r2SCAN+rVV10 run on Ba2AuNpS5 in Cmc21 finished: DOS at the Fermi level (SOC included) = 0.41 per eV per atom
r²SCAN run on Hf3Rh4Cu in Pmmm, orthorhombic finished: DOS at the Fermi level (SOC included) = 0.28 per eV per atom, binding energy per atom relative to free atoms (SOC included) = 6.22 eV per atom
r²SCAN run on Mg2Pd3Sn in Cmmm, orthorhombic finished: DOS at the Fermi level (SOC included) = 0.34 per eV per atom
r²SCAN run on NbW2Mo in Fm-3m, cubic finished: DOS at the Fermi level (SOC included) = 0.44 per eV per atom
r²SCAN run on SrLa4Au5 in P4/mmm finished: DOS at the Fermi level (SOC included) = 0.70 per eV per atom
r²SCAN run on Sc3Au2Zn7 in R-3m, rhombohedral finished: DOS at the Fermi level (SOC included) = 0.65 per eV per atom
r²SCAN run on Ti2Rh3Ir3 in Pmmm, orthorhombic finished: DOS at the Fermi level (SOC included) = 0.70 per eV per atom, binding energy per atom relative to free atoms (SOC included) = 6.26 eV per atom
r²SCAN run on MnPdAu2 in I-4m2 finished: DOS at the Fermi level (SOC included) = 0.29 per eV per atom
r²SCAN run on CaPtAg in Imma, orthorhombic finished: DOS at the Fermi level (SOC included) = 0.30 per eV per atom
r²SCAN run on V3Te4 in C2/m, monoclinic finished: DOS at the Fermi level (SOC included) = 0.60 per eV per atom
r²SCAN run on Zr4SnC2 in Cmcm, orthorhombic finished: DOS at the Fermi level (SOC included) = 0.39 per eV per atom
r²SCAN run on Y3NiPt2In3 in P-62m, hexagonal finished: DOS at the Fermi level (SOC included) = 0.70 per eV per atom
r²SCAN run on SrCaZnSn in F-43m, cubic finished: DOS at the Fermi level (SOC included) = 0.06 per eV per atom
r²SCAN run on YAuGa4 in Cmcm, orthorhombic finished: DOS at the Fermi level (SOC included) = 0.32 per eV per atom
r²SCAN run on HfZnGa6 in P4/mmm, tetragonal finished: DOS at the Fermi level (SOC included) = 0.37 per eV per atom
r2SCAN+rVV10 run on Rb4AmO4 in C2/m, monoclinic finished: DOS at the Fermi level (SOC included) = 0.37 per eV per atom